DFT results

formula; symmetry; functional; remark; result
α-potassium tetrafluoroargentate(II); -; DFT-r2SCAN; -; net spin moment 0.14 μB per atom
tetragonal Ba2Zn3In4Al; P-4m2; DFT-r2SCAN; -; DOS at E_F 0.35 per eV per atom
rhombohedral MnMoF6; R-3; r2SCAN+U; -; "formation energy relative to the convex hull 0.0 meV atom⁻¹; mass per unit volume 3.90 g/cm³"
Rb2LiBrF6; Pmmn; r2SCAN shifted to the HSE06 gap; -; "refractive index n_a at 589 nm 1.66; refractive index n along [010] at λ = 589 nm 1.67; refractive index at 589 nm for light polarized along c 1.42"
tetragonal Ba2SrSc2O6; I4/mmm; DFT-r2SCAN; -; highest LO frequency of the IR-active modes 662 1/cm
orthorhombic ordered Mg0.5Cd0.5Te; Pmn2_1; r2SCAN+rVV10 and r2SCAN; -; "dimensionless Fröhlich coupling strength for electrons 0.476; binding energy of the electron polaron 12 meV; electron polaron mass 0.18 m0; Fröhlich coupling constant α for holes 0.963; E_bind of the hole polaron 25 meV; average ħω_LO 25 meV"
Sc3Ru2Ge; P4/mmm; DFT-r2SCAN; -; "mean Sc Bader volume 10.4 Å3; mean Ru Bader volume 23.6 Å3; mean Ge Bader volume 23.5 Å3"
monoclinic Tl3CuBr6; P2_1/c; Boltzmann equation in r2SCAN+rVV10; -; mean relative spectral width of the phonon modes at 300 K from Boltzmann transport theory at the r²SCAN level 17.12 %
SrAu3Sc4O12; Im-3; DFT-r2SCAN; -; "shortest Au–O bond length 2.01 Å; shortest Sc–O bond length 2.11 Å; shortest Sr–O bond length 2.76 Å"
tetragonal MnPt2Au; I4/mmm; DFT-r2SCAN; -; "L* value 84; colour parameter a* -4; colour coordinate b* -2; CIE 1976 a,b chroma 4"
Cs3Fe3(BO3)4; P-43m; r2SCAN+U; the magnetic order is undecided; "largest site-resolved magnetic moment 3.82 μB; μ_0M_s 0.13 T; magnetic energy difference ΔE = E_other − E_FM (lowest-energy other order) -21 meV per magnetic atom"
orthorhombic Ba3ThSe7; Imm2; HSE06+D3; -; volume 30.1 Å³/atom